{"formula": "cadmium hafnate (CdHfO3)", "sg": "Cmcm, no. 63", "xc": "PBEsol", "volume of the conventional unit cell [Å³]": 242.8, "number of atoms in the cell": 20}
{"formula": "MnAgCu2", "sg": "R-3m, no. 166", "xc": "PBEsol", "unit cell volume (hexagonal axes) [Å³]": 160.0, "number of formula units Z": 3}
{"formula": "HgIn2Te4", "sg": "I-4, no. 82", "xc": "LDA", "cell volume V [Å³]": 460.4, "number of atoms in the cell": 14, "volume per atom [Å³]": 32.89}
{"formula": "Yb2ScTaO6", "sg": "P21/c", "xc": "r2SCAN", "unit-cell volume [Å³]": 243.4, "number of atoms in the cell": 20}